First-principles data

Calculations on SnSe₂O₆ (P2₁/c, no. 14) ((100) plane strained biaxially by +2.4%, remaining dimensions unchanged) with r2SCAN meta-GGA (remark: without LO-TO splitting) yield a highest-frequency Γ mode without LO–TO splitting of 872 1/cm.
Calculations on BiSbNb₂O₈ (Cm, no. 8) (1/1 superlattice) with M06 yield a median energy of optical excitations of 7.913 eV.
Calculations on ZnCdS₂ (I4̄2d, no. 122) with r2SCAN meta-GGA yield an electron Fröhlich coupling constant of 0.559, an electron-polaron binding energy Eb of 22 meV, a conduction-band polaron mass of 0.19 mₑ, a Fröhlich polaron coupling constant for holes of 1.21, a hole polaron binding energy of 47 meV and an average longitudinal optical (LO) phonon energy of 38 meV.
Calculations on hole carriers in BaBOF₃ (P2₁/c, no. 14) with HSE06+SOC (remark: The holes are so heavy that they may hop rather than move in bands, which the calculation assumes) yield a peak τ-scaled power factor σS²/τ at 300 K of 6.5 ×10¹⁰ W/(m K² s), a peak τ-scaled power factor σS²/τ at 600 K of 11 ×10¹⁰ W/(m K² s) and a peak τ-scaled power factor σS²/τ at 900 K of 12 ×10¹⁰ W/(m K² s).
Calculations on KBaBiPoO6 (P21/m) with r2SCAN meta-GGA yield an imaginary part of the interband dielectric function at 0.5 eV of 0.14, an imaginary part of the interband dielectric function at 0.75 eV of 14, an imaginary part of the interband dielectric function at 1 eV of 24, an imaginary part of the interband dielectric function at 1.25 eV of 7.3, an imaginary part of the interband dielectric function at 1.5 eV of 3.3 and an imaginary part of the interband dielectric function at 2 eV of 2.1.
Calculations on CoFeSi (P6̄2m, no. 189) with r2SCAN meta-GGA yield a CIE 1976 lightness of 78, an a* value of 1, a CIELAB b* of 5 and a colour coordinate C* (CIELAB) of 6.
Calculations on Au₄Sc₃Ge₂ (P6̄2m, no. 189) with r2SCAN meta-GGA (remark: metallic, and in good metals electrons carry most of the heat) yield a Pugh's ductility index (B/G) of 3.50, a longitudinal wave velocity of 3.99 km/s, a transverse elastic wave velocity vt of 1.81 km/s, an average speed of sound of 2.05 km/s, a θ_Debye of 230 K and a κ_min of 0.60 W m-1 K-1.
With DFT (PBEsol), we obtain for the (001) surface of NiRh₂ (Pmmn, no. 59) (15.5-Å-thick slab) a workfunction of 4.86 eV.
With DFT (PBEsol), we obtain for CuMo₄GeC₂ (P6̄m2, no. 187) a C33 of 292.6 GPa, a C44 of 96.49 GPa, a ν_VRH of 0.323, a longitudinal sound velocity vl (polycrystalline) of 6.243 km/s, a vt (polycrystal) of 3.196 km/s and a ΘD (elastic) of 455.7 K.
Calculations on Y6RhSn2 (P-62m) with r2SCAN meta-GGA yield a Rh magnetic moment of 0.07 μB and a Sn magnetic moment of -0.08 μB.
Calculations on Ge vacancy in Ca2Mg2GeSi (P4mm) (in the growth that favours it most) with r2SCAN with HSE06 band edges (remark: further charges may be stable) yield an E_f(q = +2, EF = E_VBM) of 0.81 eV, an E_f(q = +1, EF = E_VBM) of 1.27 eV and an E_f(q = 0, EF = E_VBM) of 1.75 eV.
With r2SCAN meta-GGA, we obtain for WKCsO₂F₄ (Cm, no. 8) (remark: doubtful) a CBM effective mass of 6.38 mₑ.